DFT results

* orthorhombic RaMn₃(PO₄)₃ (space group Imma): r²SCAN+U conventional cell volume (76 atoms) 997.1 Å³, volume per atom 13.12 Å³
* monoclinic MgAuF₄ (space group P2₁/c): SevenNet-l3i5 (machine-learned potential) conventional cell volume 162.5 Å³, number of atoms in the cell 12, volume per atom 13.54 Å³